Calculated properties

With DFT-PBEsol, we obtain for the zinc mercury sulfide ZnHgS2 [P-4m2] a unit cell volume of 88.36 Å³ and a number of formula units Z of 1.
Calculations on livingstonite HgSb4S8 with rVV10 yield a unit cell volume of 2604 Å³ and a number of atoms in the cell of 104.
Calculations on the calcium carbide Ca2C3 [Pnnm] with DFT-r2SCAN yield a unit cell volume (Z = 2) of 170.3 Å³.
With DFT-r2SCAN, we obtain for the titanium niobium germanide TiNbGe [I4/mmm] a unit cell volume of 203.5 Å³ and a number of formula units Z of 4.